Experiment gives Co (low temperature) a Sommerfeld coefficient of 5 mJ/(mol K²). Experiment gives KFe2As2 a Sommerfeld coefficient of 93 mJ/(mol K²). Experiment gives Na (low-temperature linear term, rough value) a Sommerfeld coefficient of 1.5 mJ/(mol K²). Experiment gives Cd (hcp) a Sommerfeld coefficient of 0.69 mJ/(mol K²).